In4Te3 in Pnnm, no. 58
functional: AM05
unit cell volume (28 atoms): 885.4 Å³

CsLiMnO3 in Cmcm
functional: PBE+U
conventional cell volume (24 atoms): 402.0 Å³
volume per atom: 16.75 Å³

PbCd5Se6 in C2/m, no. 12
functional: r2SCAN
unit cell volume: 575.3 Å³
number of formula units Z: 2

DyHf4N6 in Cmcm
functional: r2SCAN
volume of the conventional unit cell (Z = 4): 544.7 Å³
volume per atom: 12.38 Å³

Al4TeSe2S in P3m1
functional: PBE+D2
cell volume V: 201.4 Å³
number of formula units Z: 1
volume per atom: 25.17 Å³

CsSb2 in Fd-3m
functional: r2SCAN
cell volume V: 850.2 Å³
number of formula units Z: 8

NbRhPtZn in I-4m2, no. 119
functional: HSE06
cell volume V: 118.4 Å³
number of formula units Z: 2
volume per atom: 14.81 Å³

Ag2CuSbSe4 in Fmm2, no. 42
functional: PET-OMAD-S (machine-learned potential)
unit cell volume (32 atoms): 799.7 Å³
volume per atom: 24.99 Å³

V3GeN in Cmcm, no. 63
functional: PBEsol
unit-cell volume (Z = 4): 230.6 Å³

Co2Al2Si in P-4c2, no. 116
functional: r2SCAN
unit cell volume (20 atoms): 247.6 Å³

Ge2SnSe2Te in Imm2
functional: PBEsol
volume of the unit cell (Z = 2): 298.3 Å³
volume per atom: 24.86 Å³

LiI in P6_3/mmc, no. 194
functional: vdW-DF2
cell volume V (4 atoms): 115.9 Å³

Nb4WMo3 in P4/mmm, no. 123
functional: AM05
unit cell volume: 130.2 Å³
number of formula units Z: 1

KSc3Zr2S6 in P-3m1
functional: r2SCAN
unit cell volume (12 atoms): 231.8 Å³

WCo in P4/mmm
functional: PBEsol
cell volume: 25.43 Å³
number of atoms in the cell: 2

Ca2IrO5 in Pnma
functional: r2SCAN+rVV10
unit cell volume: 393.9 Å³
number of formula units Z: 4
volume per atom: 12.31 Å³

PtCu in P2_13, no. 198
functional: WC
cell volume: 108.9 Å³
number of formula units Z: 4
volume per atom: 13.62 Å³

antiperovskite Dy3AlC
functional: r2SCAN
conventional cell volume (Z = 1): 115.6 Å³
volume per atom: 23.12 Å³

SiGe in P-3m1
functional: PET-MAD-S 1.6 (machine-learned potential)
unit cell volume: 85.66 Å³
number of atoms in the cell: 4

Mn3Ni3Ge2 in Amm2, no. 38
functional: PET-OMat-S (machine-learned potential)
cell volume (Z = 2): 189.1 Å³
volume per atom: 11.82 Å³

In4SnC2Te in P-6m2, no. 187
functional: WC
unit cell volume (Z = 1): 162.0 Å³
volume per atom: 20.25 Å³

BaYLiTe3 in Cmcm, no. 63
functional: PBEsol
unit cell volume (Z = 4): 743.8 Å³
volume per atom: 30.99 Å³

Ge5Sn in Imm2, no. 44
functional: GFN1-xTB (tight binding)
volume of the unit cell (Z = 2): 304.8 Å³

Sc8GaS4 in I4/m
functional: r2SCAN
unit cell volume: 522.1 Å³
number of atoms in the cell: 26